Calculated properties

Cu₂CdSnTeS₃ [Cm, No. 8]
functional: HSE
calculated Eg (direct): 0.84 eV

KNa(BH4)2 [R-3m]
functional: HSE
calculated Eg (direct): 7.90 eV
calculated Eg (with SOC): 7.68 eV

Bi₂NiHfO₆ [P2₁/c, No. 14]
functional: HSE
calculated Eg (direct): 3.90 eV
calculated Eg (with SOC): 3.32 eV

K₆Po₂O [P3̄m1, No. 164]
functional: HSE
calculated Eg (direct): 2.10 eV
calculated Eg (with SOC): 1.56 eV
calculated min. direct gap (incl. SOC): 1.56 eV